Computed values

[rVV10] CaAu2F8 (C2/m): unit-cell volume = 348.4 Å³, number of atoms in the cell = 22
[PBE] MnCoSSe (P-6m2) (remark: doubtful): unit-cell volume (16 atoms) = 246.2 Å³
[PBEsol] Fr3KBr4 (Cmmm): unit-cell volume = 734.9 Å³, number of atoms in the cell = 16, volume per atom = 45.93 Å³
[HSE06] antifluorite Rb2O: unit-cell volume = 311.2 Å³, number of formula units Z = 4
[PBEsol] La3Cu (Cmcm): unit-cell volume = 455.9 Å³, number of formula units Z = 4, volume per atom = 28.49 Å³
[HSE06] KLi2AsS4 (I-42m): unit-cell volume = 361.5 Å³, number of atoms in the cell = 16
[r2SCAN+rVV10] CsRb2Cu3As2 (R-3m): unit-cell volume (hexagonal axes, Z = 3) = 649.4 Å³
[HSE06] CsAlS2 (R-3m): unit-cell volume (hexagonal axes) = 276.2 Å³, number of formula units Z = 3
[MACE-MPA-0 (machine-learned potential)] fcc Y: unit-cell volume = 129.6 Å³, number of atoms in the cell = 4
[PBE] ZrTiSi2 (P21/m): unit-cell volume (8 atoms) = 131.4 Å³, volume per atom = 16.43 Å³
[HSE06+D3] ZnInGaSnP4 (I-4): unit-cell volume (Z = 2) = 352.2 Å³, volume per atom = 22.01 Å³
[PBE] BiNp2O2 (I4/mmm): unit-cell volume (10 atoms) = 202.2 Å³
[r²SCAN] scheelite YNbO4: unit-cell volume (24 atoms) = 296.9 Å³
[rev-vdW-DF2] InAsTe3 (Cmc21): unit-cell volume (Z = 4) = 604.6 Å³
[r²SCAN] Ru2GeSi (P21): unit-cell volume = 218.6 Å³, number of formula units Z = 4
[LDA] beta-Li3PO4 (Pmn21): unit-cell volume = 148.5 Å³, number of formula units Z = 2, volume per atom = 9.280 Å³
[r²SCAN] Sc5N7 (P4/mmm): unit-cell volume = 148.9 Å³, number of formula units Z = 1, volume per atom = 12.41 Å³
[MACE-MPA-0 (machine-learned potential)] B2AsSb (P-4m2): unit-cell volume (Z = 1) = 64.04 Å³
[r2SCAN+SOC] Sc4PAsBi2 (P2/m): unit-cell volume = 184.2 Å³, number of formula units Z = 1
[r2SCAN+rVV10] NaLuO2 (C2/c): unit-cell volume (Z = 8) = 404.2 Å³
[r²SCAN] HfNbCGe (P-3m1): unit-cell volume = 120.3 Å³, number of atoms in the cell = 8
[rVV10] HfSn4Se9Te (P3m1): unit-cell volume (Z = 1) = 410.8 Å³
[MACE-MPA-0 (machine-learned potential)] Pb3ZrTi2O9 (Pm): unit-cell volume = 222.0 Å³, number of atoms in the cell = 15
[PBEsol] Pb3Hg4Se2Te5 (R3m): unit-cell volume (hexagonal axes, Z = 3) = 1568 Å³